First-principles data

tetragonal CuGaS2(101) covered by cubic NaF(100) by r2SCAN+rVV10 with HSE06 band edges => band offset VBM(NaF) − VBM(CuGaS2) -3.47 eV, band offset CBM(NaF) − CBM(CuGaS2) 3.18 eV
orthorhombic SnS(100) covered by orthorhombic YF3(010) by r2SCAN+rVV10 with HSE06 band edges => band offset VBM(YF3) − VBM(SnS) -5.89 eV, band offset CBM(YF3) − CBM(SnS) 3.20 eV
tetragonal Ba2ZnN2(110) covered by rhombohedral Al2O3(01-12) by r2SCAN+rVV10 with HSE06 band edges => band offset VBM(Al2O3) − VBM(Ba2ZnN2) -3.05 eV, band offset CBM(Al2O3) − CBM(Ba2ZnN2) 3.96 eV
tetragonal CuGaSe2(101) covered by trigonal Pr2O2S(0001) by r2SCAN+rVV10 with HSE06 band edges (remark: 4f levels left out) => band offset VBM(Pr2O2S) − VBM(CuGaSe2) -1.28 eV, band offset CBM(Pr2O2S) − CBM(CuGaSe2) 1.23 eV